r²SCAN+rVV10 predicts that R-3 ZnGeO3(0001) on I4/mmm Sr4P2O(101) has a W_sep of 1.98 J/m², a shortest distance across the interface of 2.29 Å and a dipole-induced potential shift at the interface of 1.41 eV.

N12 gives CaAuMnSi2 (I-4m2, no. 119) (remark: without LO-TO splitting) a maximum zone-center phonon frequency (no LO-TO splitting) of 400 1/cm.

r²SCAN predicts that Y2CoIr4Si3 (P-4m2, no. 115) has a Si 3p orbital occupancy per atom of 2.9 and an E_F-referenced center of mass of the occupied Si 3p partial DOS of -4.42 eV.

r²SCAN gives Ni12Ge3Sb (P4/mmm, no. 123) a nickel 3d density of states at the Fermi energy per eV per nickel atom of 0.37, a germanium 4s density of states at the Fermi energy per eV per germanium atom of 0.003, a germanium 4p density of states at the Fermi energy per eV per germanium atom of 0.12, an antimony 5s density of states at the Fermi energy per eV per antimony atom of 0.005 and an antimony 5p density of states at the Fermi energy per eV per antimony atom of 0.23.

r²SCAN gives LaPd8Pt4 (I4/mmm, no. 139) a NN Pd–Pt separation of 2.64 Å, a d_NN(Pd–Pd) of 2.76 Å and a NN La–Pd separation of 3.16 Å.

r²SCAN predicts that Sr2PtSbO6 (C2/m, no. 12) (at 600 K) has a lattice thermal conductivity κ_L in the a direction of 2.1 W m-1 K-1, a LTC along the b-axis of 2.8 W m-1 K-1 and a lattice thermal conductivity along [001] of 3.2 W m-1 K-1.

r²SCAN+SOC predicts that hole-type charge carriers in Ba3Nb2O2(PO4)4 (P-1, no. 2) has a (PF/τ)_max (300 K) of 5.0 ×10¹⁰ W/(m K² s) and a (PF/τ)_max (600 K) of 6.2 ×10¹⁰ W/(m K² s).

r²SCAN+rVV10 predicts that ScSnSe3 (Cmc21) has a mean Bader charge on scandium atoms of 1.78 e, a mean Bader charge on tin atoms of 1.09 e and a mean Bader charge on selenium atoms of -0.96 e.

GGA-PBEsol gives Ag2CaSiS4 (Pmn2_1, no. 31) (-1.5% biaxial strain in the (001) plane) a volume per atom of 22.2 Å^3/atom.

r²SCAN+rVV10 predicts that C13H16O3Si (Cc, no. 9) has a m_e* of 22.00 m_e.

r²SCAN predicts that Ba4B2ON4 (Cmce, no. 64) has a vibrational free energy at 50 K of 66 meV/atom, a vibrational free energy at 100 K of 62 meV/atom, a vibrational free energy at 200 K of 45 meV/atom, a vibrational free energy at 298 K of 20 meV/atom, a vibrational free energy at 600 K of -95 meV/atom and a vibrational free energy at 1000 K of -302 meV/atom.

HSE06 predicts that K4NpF10 (I4/m, no. 87) has a calculated direct gap E_g^dir of 0.20 eV.

HSE06 predicts that the NaHoSe2 (10-14) surface (R-3m, no. 166) (terminated by NaHoSe2 over NaHoSe2, from the bulk band edges) (remark: 4f levels left out) has a surface electron affinity χ of 2.86 eV.

r²SCAN predicts that Sn3(P2O7)2 (P21/c) has a NN P–O separation of 1.50 Å and a NN Sn–O separation of 2.01 Å.

r²SCAN+rVV10 gives WCu8 (I4/mmm, no. 139) a heat of formation of 0.21 eV atom⁻¹.

r²SCAN+rVV10 predicts that K2ZnSnBr6 (R3, no. 146) has a m*_DOS (electrons) of 1.3 m_e, an effective density of states in the conduction band at 300 K of 3.7e+19 cm⁻³, a splitting between the lowest and second-lowest conduction bands of 1.20 eV, a hole effective mass m_p* of 2.9 m_e, a density of states effective mass of holes of 9.3 m_e and an effective density of states at the valence band edge at 300 K of 7.1e+20 cm⁻³.